Calculated properties

| compound | space group | case | theory | average volume per atom [Å3/atom] |
|---|---|---|---|---|
| Cr2HfZrTa2C6 | Pmm2 | 1 + 1 superlattice | GGA-PBEsol | 10.8 |
| ordered Mg1.5Zn0.5Ag3 | P21/m | - | r²SCAN | 17.3 |
| Cl2INa | R-3m | - | GGA-PBEsol | 29.5 |
| AgPd3S4 | P42/m | - | r²SCAN | 18.3 |
| BaGa(PO4)2 | C2/m | - | r²SCAN | 13.5 |
| HO4PbV | P-1 | - | r2SCAN+rVV10 | 13.7 |
| Ni2PtRu3 | Pmma | - | GGA-PBEsol | 12.7 |
| NbPSe2Sr | P4/mmm | - | r²SCAN | 25.2 |
| Th2CuSi3 | P-6m2 | - | r²SCAN | 20.2 |
| Cd3O5Pr | R-3m | - | r²SCAN | 15.6 |
| N2OTaY | Fmm2 | - | MACE-MPA-0 (machine-learned potential) | 12.8 |
| N3PZn2 | Cmc21 | biaxially strained by -1% in the (010) plane | GGA-PBEsol | 10.3 |
| CoCuBi3 | P63mc | - | vdW-DF-C09 | 22.7 |
| SrPtSb-type AsBaPt | - | - | r2SCAN+rVV10 | 25.6 |
| InSScSe3Zn | P1 | - | HSE | 27.4 |
| AsO8VY2 | I-4m2 | - | PET-OMAD-S (machine-learned potential) | 13.2 |